DFT results

r2SCAN+rVV10 gives C₁₂H₂₄CuN₁₀O₈ (No. 2) a compression modulus of 25 GPa.
OFR2 predicts that chalcopyrite cadmium tin arsenide has a compression modulus of 58 GPa.
r2SCAN meta-GGA predicts that Ti₅N₆ (No. 143) has a compression modulus of 237 GPa.
r2SCAN meta-GGA gives MnFe₂B₄ (No. 71) a compression modulus of 233 GPa.